Calculated properties

Formula & Symmetry & Case & Functional & Result \\
\hline
Ge0.375Sn0.625Se & Pnma & random alloy & HSE06 & gap from the valence-band maximum to the Γ-point conduction-band edge 1.30 eV; E_c(k ≈ (0, 0.43, 0.1)) − E_VBM 1.38 eV; E_c(k ≈ (0, 0.31, 0.23)) − E_VBM 1.41 eV; E_c(k ≈ (0, 0, 0.16)) − E_VBM 1.42 eV \\
Cu2ZnSn0.375Ge0.625S4 & I-4 & random alloy & HSE06 & band gap to the lowest conduction band at (0.5, 0.5, 0) on the Brillouin zone boundary 1.91 eV \\
Zn0.5Mg0.5WO4 & P2/c, no. 13 & randomly mixed alloy & HSE06 & E_c(k ≈ (0.26, 0.36, −0.25)) − E_VBM 4.86 eV; gap from the valence-band maximum to the Γ-point conduction-band edge 4.97 eV; E_c(k ≈ (0.4, 0.29, 0.11)) − E_VBM 4.99 eV \\
GaAs0.622Sb0.378 & F-43m, no. 216 & randomly mixed alloy & HSE06 & E_c(L) − E_VBM 1.32 eV \\
Al0.756Ga0.244Sb & F-43m, no. 216 & randomly mixed alloy & HSE06 & E_c(L) − E_VBM 1.66 eV; E_c(k ≈ (0.39, 0.39, 0.39)) − E_VBM 1.70 eV \\